DFT results

Crystal & Space group & Functional & Result \\
\hline
Rb2RuTa3O12 & R-3m & r2SCAN meta-GGA & nearest-neighbour Ru–O distance 1.87 Å; nearest-neighbour Ta–O distance 1.96 Å; nearest-neighbour Rb–O distance 3.15 Å \\
Li3Sr3Ni4N4 & Immm & r2SCAN meta-GGA & largest local spin moment inside an integration sphere 0.26 Bohr magnetons \\
Cs2CdZn2S4 & C2/m & r2SCAN+rVV10 & energy separation between the two highest valence bands 0.50 eV \\
PbRu2O6 & P-31m & HSE06 hybrid DFT & enthalpy of formation -0.80 eV per atom \\